Crystal	Symmetry	Functional	Remark	Result
Cu3In2AlO6	P-3m1	SevenNet-l3i5 (machine-learned potential)	-	volume of the conventional unit cell (12 atoms) 153.8 Å³
TiSn3O8	P3m1	r2SCAN meta-GGA	-	volume of the conventional unit cell 330.5 Å³; number of atoms in the cell 12
ordered HgS0.5Se0.5	Cm	DFT (PBEsol)	-	volume of the conventional unit cell (16 atoms) 435.8 Å³
PdFe2	I4/mmm	MACE-MPA-0 (machine-learned potential)	-	volume of the conventional unit cell 80.62 Å³; number of atoms in the cell 6
RhAu2Zn6	C2/m	r2SCAN meta-GGA	-	volume of the conventional unit cell 261.2 Å³; number of formula units Z 2
Cu2NiSn	Fm-3m	HSE06 hybrid DFT	-	volume of the conventional unit cell 219.8 Å³; number of atoms in the cell 16
Cr2NbSe6	C2/m	r2SCAN+rVV10	-	volume of the conventional unit cell 393.8 Å³; number of atoms in the cell 18
scheelite-type rubidium periodate	-	DFT (PBE)	-	volume of the conventional unit cell 497.3 Å³; number of formula units Z 4
Rb2InBiI6	R-3	r2SCAN meta-GGA	-	volume of the conventional unit cell (hexagonal axes) 1459 Å³; number of formula units Z 3
TiV2CrN4	Cmmm	MACE-MPA-0 (machine-learned potential)	-	volume of the conventional unit cell 139.2 Å³; number of atoms in the cell 16
cattierite (cobalt disulfide)	-	r2SCAN meta-GGA	-	volume of the conventional unit cell (12 atoms) 168.8 Å³; volume per atom 14.07 Å³
Tb2PtAl4Si2	I4/mmm	r2SCAN meta-GGA	-	volume of the conventional unit cell 338.9 Å³; number of formula units Z 2
VSTe	P2/m	DFT-LDA	doubtful	volume of the conventional unit cell (Z = 2) 117.4 Å³
zinc silicon arsenide (ZnSiAs2)	R3m	r2SCAN meta-GGA	-	volume of the conventional unit cell (hexagonal axes, Z = 3) 261.3 Å³
KLiS	P4/nmm	r2SCAN+rVV10	-	volume of the conventional unit cell (6 atoms) 126.9 Å³; volume per atom 21.15 Å³
HfZr2Ni4P4	Pm	r2SCAN meta-GGA	-	volume of the conventional unit cell (11 atoms) 160.8 Å³; volume per atom 14.62 Å³
fluorite-type AuGa2	-	DFT (PBEsol)	-	volume of the conventional unit cell (12 atoms) 225.4 Å³
HfPdSi	F-43m	AM05	-	volume of the conventional unit cell (12 atoms) 217.2 Å³
Cu3ZnAl2	Imma	r2SCAN meta-GGA	-	volume of the conventional unit cell 305.0 Å³; number of atoms in the cell 24
Au2SnBi	P-6m2	DFT (PBEsol)	-	volume of the conventional unit cell 95.79 Å³; number of formula units Z 1
HgNp2Cl7	Cmmm	r2SCAN+rVV10	-	volume of the conventional unit cell 626.8 Å³; number of formula units Z 2
wadsleyite (magnesium orthosilicate)	Imma	CHGNet 0.3.0+D3(BJ) (machine-learned potential)	-	volume of the conventional unit cell 541.3 Å³; number of atoms in the cell 56
K3AuSe2	R-3c	DFT (PBEsol)	-	volume of the conventional unit cell (hexagonal axes) 1226 Å³; number of atoms in the cell 36
RbSrSb	P4/nmm	r2SCAN+D4	-	volume of the conventional unit cell (Z = 2) 273.4 Å³